r²SCAN+rVV10 gives RhPS4 (space group P-1) a phonon cutoff frequency of 655 cm^-1, a highest zone-center longitudinal optical phonon frequency of 655 cm^-1, a mean vibrational frequency of 275 cm^-1, a Θ$_D$ from the first moment of the phonon DOS of 527 K, a width of the widest forbidden frequency range between phonon bands of 80 cm^-1 and a zero-point energy of 51.1 meV/atom.
r2SCAN predicts that Mg$_3$Au intermetallic (space group P$\bar{3}$c1) (remark: has imaginary modes) has a phonon cutoff frequency of 317 cm^-1.
r2SCAN gives the calcium magnesium phosphide CaMg$_5$P$_4$ (space group P$\bar{3}$m1) a phonon cutoff frequency of 411 cm^-1, a highest zone-center longitudinal optical phonon frequency of 411 cm^-1, a mean vibrational frequency of 234 cm^-1, a Θ$_D$ from the first moment of the phonon DOS of 449 K, a width of the widest forbidden frequency range between phonon bands of 0 cm^-1 and a zero-point energy of 43.5 meV/atom.
r2SCAN gives orthorhombic CuS (space group Cmcm) a phonon cutoff frequency of 450 cm^-1, a mean vibrational frequency of 201 cm^-1, a Θ$_D$ from the first moment of the phonon DOS of 385 K, a width of the widest forbidden frequency range between phonon bands of 40 cm^-1, a zero-point energy of 37.4 meV/atom and a constant-volume specific heat capacity at 298 K of 0.473 J/g·K.
r2SCAN predicts that Ba$_3$In$_2$P$_4$O$_{16}$ (space group P2$_1$/c) has a phonon cutoff frequency of 1131 cm^-1, a highest zone-center longitudinal optical phonon frequency of 1131 cm^-1, a mean vibrational frequency of 443 cm^-1, a Θ$_D$ from the first moment of the phonon DOS of 850 K, a width of the widest forbidden frequency range between phonon bands of 301 cm^-1 and a zero-point energy of 82.4 meV/atom.
r2SCAN predicts that InTlS$_2$-III has a phonon cutoff frequency of 289 cm^-1, a mean vibrational frequency of 141 cm^-1, a Θ$_D$ from the first moment of the phonon DOS of 271 K, a width of the widest forbidden frequency range between phonon bands of 0 cm^-1, a zero-point energy of 26.3 meV/atom and a constant-volume specific heat capacity at 298 K of 0.247 J/g·K.
r2SCAN gives YAl3C3 (space group P63/mmc) (remark: has imaginary modes; may be too low, without LO-TO splitting) a phonon cutoff frequency of 861 cm^-1.
r2SCAN predicts that Te$_2$O$_5$ (space group P2$_1$) has a phonon cutoff frequency of 827 cm^-1, a highest zone-center longitudinal optical phonon frequency of 827 cm^-1, a mean vibrational frequency of 383 cm^-1, a Θ$_D$ from the first moment of the phonon DOS of 736 K, a width of the widest forbidden frequency range between phonon bands of 65 cm^-1 and a zero-point energy of 71.3 meV/atom.
r2SCAN gives the calcium nickel boride Ca$_3$Ni$_7$B$_2$ (space group R$\bar{3}$m) (remark: may be too low, without LO-TO splitting) a phonon cutoff frequency of 620 cm^-1.